Computed values

compound	space group	case	method	calculated minimum vertical band gap [eV]	experiment
HfO2	Pmn21	+1.12% shear, axes [100] and [010]	MVS	4.885	unstrained HfO2 (phase not stated): smallest direct gap 5.9 eV